Computed values

Calculations on Ti2Ge3Si (space group Amm2, #38) (spin-orbit: if heavy) with r2SCAN with the coupling to phonons yield a Sommerfeld coefficient γ in r2SCAN, with any correction for spin-orbit coupling of 4.16 mJ/(mol K²).
Calculations on amorphous Al60Ti40 oxide with r2SCAN+rVV10 (remark: a learned potential made the glass) yield a density of 3.54 g/cm³.